formula	space group	system	experiment	method	remark	result
ZrCaN2	R-3m	-	-	DFT-r2SCAN	-	lattice thermal conductivity in its best direction at 300 K by the Boltzmann equation in r2SCAN 14.68 W/(m K)
Mn2NbHf	P4/mmm	-	-	DFT-r2SCAN	without LO-TO splitting	top optical phonon 271 cm⁻¹
K3YB2O6	Pnnm	electrons	-	HSE06 + SOC	-	Seebeck coefficient at 300 K (doping 1e+18 per cm³) -420 μV/K; Seebeck coefficient at 300 K (doping 1e+19 per cm³) -228 μV/K; Seebeck coefficient at 300 K (doping 1e+20 per cm³) -76 μV/K
InNaOSe	Pmc21	-	-	r2SCAN + SOC	-	r2SCAN gap with the coupling 2.12 eV
NiAs-type IrSb(0001) slab	-	outermost layer half a layer of Sb, subsurface Ir	-	DFT-r2SCAN	-	outer atoms move out from slab middle (Sb) 0.20 Å
Na2MnTiS4	P2/m	(10-1) surface	-	DFT-r2SCAN	-	surface energy 0.35 J/m²
Sr2Pt4As3	I-4m2	-	-	DFT-r2SCAN	-	wavelength (dip in reflectance) 480 nm; reflectance (dip in reflectance) 38 %
InTi4C2Te	P-6m2	-	-	DFT-r2SCAN	-	elastic constant (C11) 281 GPa; elastic constant (C12) 76.1 GPa; elastic constant (C13) 68.5 GPa; elastic constant (C33) 262 GPa; elastic constant (C44) 95.8 GPa
ordered BaTe0.5Se1.5	Immm	-	-	r2SCAN+rVV10	-	shear modulus 18.4 GPa; Young's modulus 48.0 GPa; Poisson ratio 0.30; density 5.33 g/cm³; hydrostatic bulk modulus 37.9 GPa; universal anisotropy index 2.9
RuVTa6	I4/mmm	Ag_{Ru} center, substituted fraction x = 1/4	-	optB88-vdW	doubtful: it includes the strain energy of another functional's geometry	substitution energy 2.52 eV
antifluorite lithium oxide	-	Cu_{Li} center	-	r2SCAN with HSE06 band edges	-	transition level below conduction band (+2/+1) 6.42 eV; transition level above valence band (+1/0) 1.85 eV; transition level below conduction band (+1/0) 4.80 eV; transition level above valence band (0/-1) 6.64 eV
tetragonal CsAuCl3 perovskite	I4/mmm	-	a = 7.49, c = 10.87 Å (tetragonal perovskite superlattice)	r2SCAN0	-	lattice constant a 7.537 Å; lattice constant c 10.961 Å
InAu2Ca8	C2/m	-	-	DFT-r2SCAN	-	field gradient Vzz (In) 1.37 ×10²¹ V/m²; field gradient's asymmetry (In) 0.15; quadrupole coupling size (In) 25.5 MHz; highest NQR line (In) 4.25 MHz
Sn2Ba3O7	I4/mmm	-	-	DD-r2SCANH with spin-orbit coupling	-	theoretical band gap 4.67 eV
a-Zr12.6Hf12.3La10.2O65	-	-	-	r2SCAN+rVV10	a learned potential made the glass	Cahill-Pohl minimum thermal conductivity at 300 K 0.87 W/(m K); Cahill-Pohl minimum thermal conductivity at high temperature 0.97 W/(m K); longitudinal speed of sound 4.95 km/s; transverse speed of sound 2.54 km/s
Pt2HgS3	P-3m1	-	-	Boltzmann equation in r2SCAN	-	share of the lattice thermal conductivity that is tunnelling between modes at 300 K by the Boltzmann equation in r2SCAN 4.12 %; mean width of the phonons, as a share of their frequency, at 300 K by the Boltzmann equation in r2SCAN 1.27 %
PtPdS2	Pmna	-	-	r2SCAN shifted to the HSE06 gap	-	refractive index at 589 nm (along a) 4.98; refractive index at 589 nm (along b) 3.57; refractive index at 589 nm (along c) 3.49
chalcopyrite BeGeAs2	-	Ge_{i} center, at the chemical potential limit most favorable to the defect	-	r2SCAN with HSE06 band edges	-	formation energy with Fermi level in mid gap 4.29 eV
UNa2F8	I4/mmm	-	-	PBEsol+SOC	-	volume 14.8 Å³ per atom
terbium dodecaboride (TbB12)	Fm-3m	-	-	DFT-r2SCAN	-	mean Bader basin volume (Tb) 13.5 Å³; mean Bader basin volume (B) 7.7 Å³
indium monoselenide (InSe)	F-43m	-	-	r2SCAN+D3(BJ)	-	density of states within about 0.2 eV of the Fermi level 0.600 states/eV per atom; mean Fermi velocity 4.761 10⁵ m/s; energy relative to the R3m structure 348.8 meV/atom
La2MgGeO6	R-3	holes	-	HSE06 + SOC	-	highest power factor over relaxation time (300 K) 51 ×10¹⁰ W/(m K² s); highest power factor over relaxation time (600 K) 67 ×10¹⁰ W/(m K² s); highest power factor over relaxation time (900 K) 71 ×10¹⁰ W/(m K² s)
Na3SbO3	I-43m	Ce_{Na} center, at the chemical potential limit most favorable to the defect	-	r2SCAN with HSE06 band edges	-	formation energy with Fermi level at valence band top (charge -3) 14.66 eV
Mn2Au6Al	P42/mnm	-	-	DFT-r2SCAN	-	states at the Fermi level per eV per atom of its element (Mn 3d) 0.24; states at the Fermi level per eV per atom of its element (Au 5d) 0.057; states at the Fermi level per eV per atom of its element (Al 3p) 0.33
Pt3In2Sb	Cmcm	-	-	DFT-r2SCAN	-	resistivity times mean free path along worst axis 17.4 ×10⁻¹⁶ Ω m²
4H-silicon carbide	-	(H_{i} + Be_{Si}) complex	-	DFT-r2SCAN	-	binding energy (positive if they attract) (Be_Si(-2) + H_i(+1) → Be_Si–H_i(-1)) 2.99 eV
BaSm2PtO5	P4/mbm	interstitial H, in the growth that favours it most	-	r2SCAN with HSE06 band edges	further charges may be stable	formation energy with Fermi level at valence band top (charge -1) 4.99 eV
ScCsGeBr6	P312	-	-	AM05	-	mean electronic relative permittivity 3.545; long-wavelength refractive index (mean over directions) 1.883; birefringence (extraordinary less ordinary index) -0.303
Zr3P	P42/n	-	-	DFT-PBEsol	-	highest phonon energy 42 meV
Ba3Sn2P4	P21/c	Si on P's site, site 4e at 0.47 0.07 0.28	-	r2SCAN+rVV10 with HSE06 band edges	further charges may be stable	unpaired electrons (charge 0) 1; unpaired electrons (charge -1) 0.00
AgRh4Hf3	R-3m	-	-	DFT-r2SCAN	-	reflectance (450 nm) 43 %; reflectance (550 nm) 40 %; reflectance (633 nm) 44 %; reflectance (650 nm) 46 %
Cd5Te4S	R3m	-	-	DFT-HSE06	-	theoretical least direct gap 1.11 eV